[r2SCAN+U + SOC] BaNiO2 (Cmcm): intrinsic a-axis conductivity per unit relaxation time (σa/τ) at T = 900 K = 0.00018 ×10¹⁸ per Ω m s, σb/τ (undoped, 900 K) = 8.5e-05 ×10¹⁸ per Ω m s, σc/τ (undoped, 900 K) = 0.00077 ×10¹⁸ per Ω m s
[r2SCAN + SOC] YRh₃Si₂ (Imma, No. 74) (remark: The undoped crystal's own electrons and holes change the coefficient by 10 μV/K or more up to 10²¹ per cm³ at 300 K, up to 10²¹ at 600 K and up to 10²¹ at 900 K, and the second set's often at heavier doping and lower temperature too. Those values hang on the overlap, and on giving electrons and holes the same relaxation time): 300 K conductivity-to-relaxation-time ratio (undoped) = 150 ×10¹⁸ per Ω m s, 600 K conductivity-to-relaxation-time ratio (undoped) = 150 ×10¹⁸ per Ω m s, 900 K conductivity-to-relaxation-time ratio (undoped) = 150 ×10¹⁸ per Ω m s
[HSE06 + SOC] B2 HfOs: 300 K conductivity-to-relaxation-time ratio (undoped) = 190 ×10¹⁸ per Ω m s, 600 K conductivity-to-relaxation-time ratio (undoped) = 200 ×10¹⁸ per Ω m s, 900 K conductivity-to-relaxation-time ratio (undoped) = 200 ×10¹⁸ per Ω m s
[r2SCAN + SOC] GeAs4Se7 (P-3m1) (remark: The undoped crystal's own electrons and holes change the coefficient by 10 μV/K or more up to 10¹⁹ per cm³ at 600 K and up to 10²⁰ at 900 K, and the second set's often at heavier doping and lower temperature too. Those values, of which some even have their sign reversed, hang on the gap, and on giving electrons and holes the same relaxation time. r2SCAN usually makes a gap too narrow. HSE06 gives these bands a gap of 0.66 eV): 300 K conductivity-to-relaxation-time ratio (undoped) = 0.00040 ×10¹⁸ per Ω m s, 600 K conductivity-to-relaxation-time ratio (undoped) = 0.087 ×10¹⁸ per Ω m s, 900 K conductivity-to-relaxation-time ratio (undoped) = 0.61 ×10¹⁸ per Ω m s
[r2SCAN + SOC] Sr₂AlSiP (P2₁/m, No. 11) (remark: The undoped crystal's own electrons and holes change the coefficient by 10 μV/K or more up to 10¹⁸ per cm³ at 600 K and up to 10¹⁹ at 900 K, and the second set's often at heavier doping and lower temperature too. Those values hang on the gap, and on giving electrons and holes the same relaxation time. r2SCAN usually makes a gap too narrow. HSE06 gives these bands a gap of 0.73 eV): undoped σ/τ along the least conducting axis at 300 K = 0.00019 ×10¹⁸ per Ω m s, undoped σ/τ along the least conducting axis at 600 K = 0.036 ×10¹⁸ per Ω m s, undoped σ/τ along the least conducting axis at 900 K = 0.24 ×10¹⁸ per Ω m s
[r2SCAN + SOC] SrTeSe₂ (Pm, No. 6) (remark: The undoped crystal's own electrons and holes change the coefficient by 10 μV/K or more up to 10¹⁸ per cm³ at 600 K and up to 10¹⁹ at 900 K, and the second set's often at heavier doping and lower temperature too. Those values, of which some even have their sign reversed, hang on the gap, and on giving electrons and holes the same relaxation time. r2SCAN usually makes a gap too narrow. HSE06 gives these bands a gap of 0.78 eV): 300 K conductivity-to-relaxation-time ratio (undoped) = 0.00011 ×10¹⁸ per Ω m s, 600 K conductivity-to-relaxation-time ratio (undoped) = 0.034 ×10¹⁸ per Ω m s, 900 K conductivity-to-relaxation-time ratio (undoped) = 0.32 ×10¹⁸ per Ω m s
[r2SCAN + SOC] PbCdO3 (Pnma) (remark: The undoped crystal's own electrons and holes change the coefficient by 10 μV/K or more up to 10¹⁹ per cm³ at 300 K, up to 10²⁰ at 600 K and up to 10²¹ at 900 K, and the second set's often at heavier doping and lower temperature too. Those values, of which some even have their sign reversed, hang on the gap, and on giving electrons and holes the same relaxation time. r2SCAN usually makes a gap too narrow): 600 K conductivity-to-relaxation-time ratio (undoped) = 1.8 ×10¹⁸ per Ω m s, 900 K conductivity-to-relaxation-time ratio (undoped) = 4.8 ×10¹⁸ per Ω m s
[HSE06 + SOC] Ba₃SnP₃ (P2₁/c, No. 14): conductivity-to-relaxation-time ratio (undoped, most conductive direction, 900 K) = 0.0031 ×10¹⁸ per Ω m s, second-highest principal conductivity over scattering time at 900 K without doping = 0.0018 ×10¹⁸ per Ω m s, undoped σ/τ along the least conducting axis at 900 K = 0.00061 ×10¹⁸ per Ω m s
[r2SCAN + SOC] HfTe₅ (Cmcm, No. 63) (remark: The undoped crystal's own electrons and holes change the coefficient by 10 μV/K or more up to 10¹⁹ per cm³ at 300 K, up to 10²⁰ at 600 K and up to 10²⁰ at 900 K, and the second set's often at heavier doping and lower temperature too. Those values, of which some even have their sign reversed, hang on the gap, and on giving electrons and holes the same relaxation time. r2SCAN can close a real gap. HSE06 gives these bands a gap of 0.06 eV): σc/τ (undoped, 300 K) = 2.8 ×10¹⁸ per Ω m s, σc/τ (undoped, 600 K) = 13 ×10¹⁸ per Ω m s, σc/τ (undoped, 900 K) = 26 ×10¹⁸ per Ω m s
[r2SCAN + SOC] DyAsS (Pnma, No. 62) (remark: The undoped crystal's own electrons and holes change the coefficient by 10 μV/K or more up to 10¹⁹ per cm³ at 300 K, up to 10¹⁹ at 600 K and up to 10²⁰ at 900 K, and the second set's often at heavier doping and lower temperature too. Those values, of which some even have their sign reversed, hang on the gap, and on giving electrons and holes the same relaxation time. r2SCAN usually makes a gap too narrow. In the DFT code and without spin-orbit coupling, HSE06 gives these bands a gap of 0.03 eV): σc/τ (undoped, 300 K) = 1.7 ×10¹⁸ per Ω m s, σc/τ (undoped, 600 K) = 6.5 ×10¹⁸ per Ω m s, σc/τ (undoped, 900 K) = 12 ×10¹⁸ per Ω m s
[r2SCAN + SOC] KGaH₂ (Cmcm, No. 63): intrinsic a-axis conductivity per unit relaxation time (σa/τ) at T = 900 K = 0.00026 ×10¹⁸ per Ω m s, σb/τ (undoped, 900 K) = 0.00037 ×10¹⁸ per Ω m s, σc/τ (undoped, 900 K) = 0.0069 ×10¹⁸ per Ω m s
[r2SCAN + SOC] BaLaAgTeS₂ (Cmcm, No. 63): intrinsic a-axis conductivity per unit relaxation time (σa/τ) at T = 900 K = 0.0019 ×10¹⁸ per Ω m s, σb/τ (undoped, 900 K) = 0.00015 ×10¹⁸ per Ω m s, σc/τ (undoped, 900 K) = 0.00057 ×10¹⁸ per Ω m s